DFT results

Formula; Symmetry; Functional; Remark; Total spin moment [μB per formula unit]
RuNbO4; I-4m2; DFT-r2SCAN; "doubtful; another spin order may be lower"; 0.99
CaCd2; Imma; DFT-r2SCAN; -; 0.00
KNaCuAs; Pmma; DFT-r2SCAN; -; 0.00
Co3Pd4; C2/m; DFT-r2SCAN; -; 7.47